Calculated properties

Task: estimate the r2SCAN result for Mg2Hg2ZnS5 [Cm].
Answer: average nearest-neighbor distance around Hg (CN = 4) 2.560 Å